formula & space group & theory & result \\
\hline
Rb2EuF4 & I4/mmm & DFT (r2SCAN) & spontaneous magnetization 0.51 T; Fermi-level spin polarization 89 % \\
KYPaS4 & Imma & r2SCAN+rVV10 & spontaneous magnetization 0.056 T \\
Cr-Mn-Pt-Ga compound CrMnPtGa & F-43m & DFT (r2SCAN) & spontaneous magnetization 0.20 T; Fermi-level spin polarization -54 % \\
ZnV$_2$O$_4$ (zinc vanadium oxide) & P1 & r2SCAN+U & spontaneous magnetization 0.16 T \\
CsNiPu$_2$Se$_4$ (cesium nickel plutonium selenide) & Cmcm & r2SCAN+rVV10 & spontaneous magnetization 0.47 T; Fermi-level spin polarization 100 % \\
BaCo$_2$F$_6$ (barium cobalt fluoride) & P-31m & r2SCAN+U & spontaneous magnetization 0.49 T \\
Mn$_5$Ti$_3$O$_{16}$ (manganese titanium oxide) & Cm & r2SCAN+U & spontaneous magnetization 0.14 T \\
CsPuVI6 & P312 & r2SCAN+U & spontaneous magnetization 0.21 T \\